Simulation summary

| crystal | space group | theory | remark | result |
|---|---|---|---|---|
| SrLaI3 | Cmc21 | r2SCAN+rVV10 | - | volume of the unit cell (Z = 8) 1505 Å³; volume per atom 37.63 Å³ |
| monoclinic AlGaO3 | - | DFT-PBEsol | - | volume of the unit cell 197.8 Å³; number of formula units Z 4 |
| cubic ordered VGe0.25Sn0.75 | P-43m | r2SCAN+rVV10 | not the ground state | volume of the unit cell (8 atoms) 228.3 Å³ |
| BAl2PAs2 | Imm2 | PBE+D3(BJ) | - | volume of the unit cell (Z = 2) 222.8 Å³ |
| orthorhombic ScCo2Mg | Cmcm | DFT-r2SCAN | doubtful: the cells may be in different spin or electronic states, so their differences needn't come from the stated change | volume of the unit cell (Z = 4) 225.2 Å³ |
| trigonal Ga4P3N | P3m1 | DFT-PBE | - | volume of the unit cell (Z = 1) 148.3 Å³ |
| trigonal CrMnSb2 | P-3m1 | DFT-PBE | - | volume of the unit cell 80.08 Å³; number of formula units Z 1 |
| orthorhombic Li2AgPS4 | Pmn21 | DFT-r2SCAN | - | volume of the unit cell (Z = 2) 321.4 Å³ |
| monoclinic Sr2YWO6 | C2/m | r2SCAN+U | - | volume of the unit cell 280.4 Å³; number of atoms in the cell 20 |
| trigonal ZrNb3C2P2 | P3m1 | vdW-DF3-opt1 | - | volume of the unit cell (8 atoms) 111.4 Å³ |
| Cu3Sb | Fm-3m | DFT-PBEsol | - | volume of the unit cell (Z = 4) 229.9 Å³; volume per atom 14.37 Å³ |
| trigonal Ga6N4PAs | P3m1 | PET-OMAD-S (machine-learned potential) | - | volume of the unit cell 171.0 Å³; number of formula units Z 1; volume per atom 14.25 Å³ |
| zinc-blende GaAs | F-43m | DFT-HSE06 | - | volume of the unit cell (8 atoms) 183.4 Å³ |
| trigonal CuSn4 | P3121 | DFT-PBEsol | - | volume of the unit cell 353.7 Å³; number of atoms in the cell 15 |
| rhombohedral B7N6P | R3m | PET-OMat-S (machine-learned potential) | - | volume of the unit cell (hexagonal axes) 277.0 Å³; number of formula units Z 3 |
| fcc Ni | - | DFT-PBE | - | volume of the unit cell (4 atoms) 43.53 Å³ |
| tetragonal IrAl5 | I4/mcm | r2SCAN+rVV10 | - | volume of the unit cell (Z = 4) 396.3 Å³ |
| tetragonal NbW8 | I4/mmm | PET-OMat-S (machine-learned potential) | - | volume of the unit cell (Z = 2) 294.7 Å³ |
| tetragonal HgInGa4Se8 | P-42m | DFT-PBEsol | - | volume of the unit cell 361.9 Å³; number of formula units Z 1; volume per atom 25.85 Å³ |
| rhombohedral Y3Rh2 | R-3 | DFT-r2SCAN | - | volume of the unit cell (hexagonal axes) 1051 Å³; number of formula units Z 9 |
| Ba5(BO3)3Br | C2221 | PBE0 | - | volume of the unit cell (Z = 4) 1261 Å³ |
| Ta2Br | C2/m | SevenNet-l3i5 (machine-learned potential) | - | volume of the unit cell (Z = 2) 117.6 Å³ |
| InGa2Al3As6 | P3m1 | DFT-HSE06 | - | volume of the unit cell (Z = 1) 285.8 Å³ |
| InGeIBr4 | C2/m | r2SCAN+rVV10 | - | volume of the unit cell 1058 Å³; number of formula units Z 4; volume per atom 37.77 Å³ |
| tetragonal SiO2 | I41/amd | PET-OMAD-S (machine-learned potential) | - | volume of the unit cell 103.5 Å³; number of formula units Z 4 |
| tetragonal WPd4 | I4/m | MACE-MPA-0 (machine-learned potential) | - | volume of the unit cell 152.5 Å³; number of atoms in the cell 10 |
| full-Heusler VFe2Al | - | DFT-PBE | - | volume of the unit cell 185.4 Å³; number of atoms in the cell 16 |
| IrVO5 | C2/c | DFT-r2SCAN | - | volume of the unit cell (Z = 4) 366.5 Å³ |
| orthorhombic TiNbPt8 | Amm2 | DFT-r2SCAN | - | volume of the unit cell (20 atoms) 307.4 Å³ |
| monoclinic ordered Hf0.5Zr2.5N | C2 | HSE12s | - | volume of the unit cell 288.2 Å³; number of atoms in the cell 16 |
| rhombohedral Zr2AlC | R-3m | DFT-r2SCAN | - | volume of the unit cell (hexagonal axes) 207.5 Å³; number of formula units Z 3 |
| monoclinic Ir3Se2Te4 | C2/m | DFT-PBEsol | - | volume of the unit cell 396.4 Å³; number of atoms in the cell 18 |